Computed values

1. Nd$_2$La$_5$O$_{10}$ [R$\bar{3}$m, no. 166]: r²SCAN (remark: 4f moments left out) net moment per formula unit 0.00 μB